DFT results

formula, space group, functional, result, measured
trigonal Rb2Pb2AsP, "P3m1, No. 156", r²SCAN+rVV10, ΔE_hull 15 meV per atom; cohesive energy of the solid 2.83 eV per atom; calculated density 5.68 g cm⁻³; energy of formation including the spin-orbit interaction -0.397 eV per atom, -
orthorhombic Rb2MgZnP2, "Ibam, No. 72", r²SCAN+rVV10, ΔE_hull 25 meV per atom; cohesive energy of the solid 2.69 eV per atom; calculated density 3.58 g cm⁻³, -
tetragonal Li2CdSiS4, "I-4, No. 82", r2SCAN, ΔE_hull 11 meV per atom; cohesive energy of the solid 3.72 eV per atom; calculated density 2.81 g cm⁻³, "Li2CdSiS4 (orthorhombic, Pmn21): density = 2.88 g/cm³ (X-ray density)"
sulvanite-type copper tantalum selenide, -, r2SCAN, ΔE_hull 0.0 meV per atom; cohesive energy of the solid 4.32 eV per atom; calculated density 6.27 g cm⁻³; energy of formation including the spin-orbit interaction -0.598 eV per atom, -